First-principles data

## NH4P (space group P21/c, no. 14)
r2SCAN+D4 results
magnetic moment: 0.00 μB per formula unit

## CrSnO2 (space group P63/mmc, no. 194)
r2SCAN+rVV10 results
magnetic moment: 2.98 μB/formula unit